Calculated properties

r2SCAN+rVV10 with HSE06 band edges gives P21/m Bi2In4S9(001) on Fd-3m Si(100), fit 4 a ΔE_v (Bi2In4S9 relative to Si) of -1.31 eV and a ΔE_c (Bi2In4S9 relative to Si) of -0.117 eV.

r2SCAN predicts that VCu3 (Pmmn) has a ρ_calc of 8.428 g/cc, a mean nearest-neighbor separation of 2.498 Å, an a-axis lattice constant of 4.164 Å, a unit-cell edge length b of 5.400 Å, a c of 4.233 Å and a minimum pair distance r_min around Cu sites of 2.495 Å.

r2SCAN predicts that WIr2Pt (Ama2, No. 40) has a shortest Ir–Ir distance of 2.70 Å, a d_NN(Ir–Pt) of 2.71 Å and a d_NN(W–Ir) of 2.72 Å.

r2SCAN+rVV10 gives Tb3SiBr3 (I4_132, No. 214) an electric field gradient (EFG) V_zz at silicon nuclei of -0.08 ×10²¹ V/m², an EFG asymmetry parameter η at the Si site of 0.00, an electric field gradient (EFG) V_zz at bromine nuclei of 6.27 ×10²¹ V/m², an EFG asymmetry parameter η at the Br site of 0.07, a Br NQCC (absolute value) of 46.8 MHz and a position of the highest-frequency peak in the bromine NQR spectrum of 23.4 MHz.

r2SCAN gives HfPd4Au2 (P1, No. 1) a d_NN(Hf–Pd) of 2.71 Å, a d_NN(Pd–Au) of 2.77 Å and a shortest Pd–Pd distance of 2.77 Å.

r2SCAN predicts that Zn2SnGeP4 (I-4, No. 82) has an electron effective mass in the ab plane of 0.27 m₀ and an electron mass parallel to the c-axis of 0.30 m₀.

r2SCAN predicts that CaB4O6F2 (P-1) (at 300 K) has a median speed of heat-carrying phonons along the lowest-κ direction of 1.7 km s⁻¹.

SevenNet-l3i5 (machine-learned potential) predicts that HfZrNb4Mo2B8 (P2/m, No. 10) has a polycrystalline transverse sound velocity of 3.811 km s⁻¹ and an elastic-constant Debye temperature T_D of 542.8 K.

r2SCAN predicts that Na3MnNp2N6 (C2/m, No. 12) has a number of electrons in occupied 2p states per N atom of 3.9 and an occupied N 2p band centre relative to the VBM of -2.67 eV.

evGW@r2SCAN predicts that LaInWO6 (P312, No. 149) has a calculated band-gap energy of 4.96 eV.

r2SCAN+rVV10 gives Ag3Bi2SnTe6 (C2/m) a silver 4d density of states at the Fermi energy per eV per silver atom of 0.048, a bismuth 6s density of states at the Fermi energy per eV per bismuth atom of 0.029, a bismuth 6p density of states at the Fermi energy per eV per bismuth atom of 0.060, a tin 5s density of states at the Fermi energy per eV per tin atom of 0.26, a tin 5p density of states at the Fermi energy per eV per tin atom of 0.044 and a tellurium 5s density of states at the Fermi energy per eV per tellurium atom of 0.006.

Hartree-Fock gives KCd2BO3BrCl (R3, No. 146) a C33 of 25.51 GPa, a C44 of 4.78 GPa, a Voigt-Reuss-Hill Poisson ratio ν_VRH of 0.317, a speed of sound (longitudinal, polycrystalline) of 3.585 km s⁻¹, a polycrystalline transverse sound velocity of 1.854 km s⁻¹ and an elastic-constant Debye temperature T_D of 205.2 K.

r2SCAN gives Sc2RuPt (P4/mmm, No. 123) a number of electrons in occupied 3d states per Sc atom of 1.8, a centre of gravity of the occupied Sc 3d states with respect to the Fermi energy of -2.50 eV, a number of electrons in occupied 4d states per Ru atom of 7.6, a centre of gravity of the occupied Ru 4d states with respect to the Fermi energy of -1.94 eV, a number of electrons in occupied 5d states per Pt atom of 8.9 and a centre of gravity of the occupied Pt 5d states with respect to the Fermi energy of -3.99 eV.

MACE-MPA-0 (machine-learned potential) gives Au4Ag4Cd (I4/mmm) a C44 of 36.60 GPa, a Voigt-Reuss-Hill Poisson ratio ν_VRH of 0.383, a speed of sound (longitudinal, polycrystalline) of 3.098 km s⁻¹, a polycrystalline transverse sound velocity of 1.348 km s⁻¹ and an elastic-constant Debye temperature T_D of 172.1 K.

r2SCAN and r2SCAN+rVV10 gives AgGaGeSe4 (I-4, No. 82) a largest ω_LO among the polar modes of 292 cm-1.

r2SCAN predicts that B3S3Br3 (P2_1/c, No. 14) has a r2SCAN E_g w/o SOC of 3.66 eV.